Crystal  Space group  Functional  Result
rhombohedral NaSbTe₂  R3̄m  optB86b-vdW  cell volume (hexagonal axes, 12 atoms) 377.3 Å³; volume per atom 31.44 Å³
cubic Ti₃Sb  Pm3̄m  PET-OMat-S (machine-learned potential)  cell volume 71.35 Å³; number of formula units Z 1
tetragonal BeZnSi₂As₄  I4̄  DFT (r2SCAN)  cell volume (Z = 2) 322.8 Å³
tetragonal KRh₂Sb₂  P4/nmm  r2SCAN+rVV10  cell volume 220.5 Å³; number of formula units Z 2